First-principles data

crystal & space group & method & mean Bader atomic volume of scandium [Å³] & mean Bader atomic volume of tellurium [Å³] & mean Bader atomic volume of oxygen [Å³] \\
\hline
Sc$_{2}$TeO$_{6}$ & P4$_{2}$/mnm & DFT (r2SCAN) & 8.4 & 8.4 & 13.5 \\